First-principles data

[rVV10] GeBiSb3Te7 in P3m1: cell volume V (12 atoms) = 402.3 Å³
[DFT-PBEsol] monoclinic V3Cr5C4O4 in No. 8 (remark: doubtful: the cells may be in different spin or electronic states, so their differences needn't come from the stated change): cell volume V (Z = 2) = 283.8 Å³
[AM05] B3 BeSe: cell volume V (Z = 4) = 136.1 Å³
[DFT (r2SCAN)] TaNb2Mo2W6 in Cm: cell volume V (Z = 2) = 359.2 Å³
[hybrid DFT (HSE06)] chalcopyrite ZnGeAs2: cell volume V = 363.4 Å³, number of formula units Z = 4, volume per atom = 22.71 Å³
[PET-OMAD-S (machine-learned potential)] HfTi3C4 in Pm-3m: cell volume V = 84.73 Å³, number of formula units Z = 1
[DFT-PBEsol] Li4InVO6 in Cm: cell volume V = 276.0 Å³, number of atoms in the cell = 24, volume per atom = 11.50 Å³
[HSE06+D3] orthorhombic Mg2ZnSe2S in No. 36: cell volume V (Z = 4) = 553.0 Å³
[DFT (r2SCAN)] monoclinic Fe3Cu5 in No. 10: cell volume V (Z = 1) = 95.58 Å³, volume per atom = 11.95 Å³
[PET-OMat-S (machine-learned potential)] Pd2Cu3 in R-3m: cell volume V (hexagonal axes, Z = 3) = 200.9 Å³, volume per atom = 13.39 Å³
[MACE-MPA-0 (machine-learned potential)] tetragonal Ti6InAlC2 in No. 123: cell volume V (10 atoms) = 146.9 Å³
[vdW-DF2] AlB2-type ZrB2: cell volume V = 32.04 Å³, number of atoms in the cell = 3
[DFT-PBEsol] D03 Ti3Nb: cell volume V = 266.7 Å³, number of atoms in the cell = 16
[r2SCAN+rVV10] monoclinic TiMn5Cu3Sn in No. 8: cell volume V = 288.6 Å³, number of atoms in the cell = 20
[DFT-PBE] vacancy-ordered double perovskite Rb2PtCl6: cell volume V (Z = 4) = 1072 Å³
[DFT-PBEsol] monoclinic YNbO4 in No. 4: cell volume V (Z = 2) = 141.0 Å³, volume per atom = 11.75 Å³
[MACE-MPA-0 (machine-learned potential)] monoclinic Fe2Pt3Co2 in No. 12: cell volume V = 189.3 Å³, number of formula units Z = 2
[hybrid DFT (HSE06)] triclinic Li5CuO4 in No. 2: cell volume V = 88.09 Å³, number of formula units Z = 1
[DFT (r2SCAN)] ZrHf3Si4 in Cmc21: cell volume V = 546.3 Å³, number of formula units Z = 4
[DFT-PBEsol] orthorhombic TaCoNi2 in No. 59: cell volume V (8 atoms) = 94.08 Å³, volume per atom = 11.76 Å³
[r2SCAN+rVV10] monoclinic Ti2MoAs5 in No. 12: cell volume V = 570.2 Å³, number of formula units Z = 4, volume per atom = 17.82 Å³
[DFT (r2SCAN)] tetragonal ZnBe3Te4 in No. 121: cell volume V (Z = 2) = 384.5 Å³
[optPBE-vdW] GaAs in Cmc21: cell volume V = 192.5 Å³, number of atoms in the cell = 8
[r2SCAN+rVV10] orthorhombic Cs2NbClF6 in No. 42: cell volume V = 1041 Å³, number of atoms in the cell = 40, volume per atom = 26.03 Å³
[hybrid DFT (HSE06)] pyrochlore AgSbO3: cell volume V = 1090 Å³, number of atoms in the cell = 80
[DFT (r2SCAN)] rhombohedral Cs2BaGe4 in No. 160: cell volume V (hexagonal axes) = 761.9 Å³, number of atoms in the cell = 21
[DFT-PBE] cubic Na2O in No. 224: cell volume V = 129.5 Å³, number of atoms in the cell = 6, volume per atom = 21.58 Å³
[hybrid DFT (HSE06)] hexagonal Nb2NiAl3 in No. 194: cell volume V = 176.4 Å³, number of formula units Z = 2
[mBEEF] monoclinic Cr2Pd3Pt5 in No. 6 (remark: not the ground state): cell volume V (Z = 1) = 144.6 Å³
[DFT (r2SCAN)] monoclinic Ga2AlAs3 in No. 8: cell volume V (24 atoms) = 547.1 Å³, volume per atom = 22.80 Å³
[DFT (LDA)] LiYAuGa in F-43m: cell volume V = 276.8 Å³, number of formula units Z = 4, volume per atom = 17.30 Å³
[MACE-MPA-0 (machine-learned potential)] trigonal Ir2Ni in No. 164: cell volume V = 40.47 Å³, number of formula units Z = 1